First-principles data

| Crystal | Symmetry | Functional | Result |
|---|---|---|---|
| ScPtZn$_3$ | P2$_1$/m, no. 11 | DFT (r2SCAN) | ρλ along the worst axis 42.3 ×10⁻¹⁶ Ω m² |
| Ca$_2$RhGa | R3m, no. 160 | r2SCAN+rVV10 | ρλ along the worst axis 16.8 ×10⁻¹⁶ Ω m² |
| NiRu$_3$Al$_4$ | Pmmm, no. 47 | DFT (r2SCAN) | ρλ along the worst axis 14.6 ×10⁻¹⁶ Ω m² |
| Ti$_4$InC$_2$As | P$\bar{6}$m2, no. 187 | DFT (r2SCAN) | ρλ along the worst axis 30.9 ×10⁻¹⁶ Ω m² |
| Sc$_3$Sn | P6$_3$/mmc, no. 194 | DFT (r2SCAN) | ρλ along the worst axis 29.2 ×10⁻¹⁶ Ω m²; spin polarization of the current -24 % |
| Ni$_2$RhTe$_6$ | P$\bar{3}$1m, no. 162 | r2SCAN+rVV10 | ρλ along the worst axis 26.1 ×10⁻¹⁶ Ω m² |
| WCoB | P2$_1$/m, no. 11 | DFT (r2SCAN) | ρλ along the worst axis 40.4 ×10⁻¹⁶ Ω m² |
| VPd$_5$Al | P4/mmm, no. 123 | DFT (r2SCAN) | ρλ along the worst axis 38.7 ×10⁻¹⁶ Ω m² |
| Sc2Zn2In | P4/mbm | DFT (r2SCAN) | ρλ along the worst axis 29.4 ×10⁻¹⁶ Ω m² |
| Fe5B3 | I4/mcm | DFT (r2SCAN) | ρλ along the worst axis 12.5 ×10⁻¹⁶ Ω m²; spin polarization of the current 24 % |
| Pd$_4$Pt$_2$Ag | R$\bar{3}$m, no. 166 | DFT (r2SCAN) | ρλ along the worst axis 13.9 ×10⁻¹⁶ Ω m²; spin polarization of the current 6 % |
| Li$_2$NiPdCd$_2$In$_2$ | P$\bar{4}$m2, no. 115 | DFT (r2SCAN) | ρλ along the worst axis 11.4 ×10⁻¹⁶ Ω m² |